[r²SCAN] SrNbNO2 (space group P4mm, No. 99), +3% [100]/[001] shear strain: lowest optical phonon frequency at Γ (imaginary shown as negative) = 138.3 cm⁻¹, average ε_∞ = 4.944, mean long-wavelength refractive index = 2.224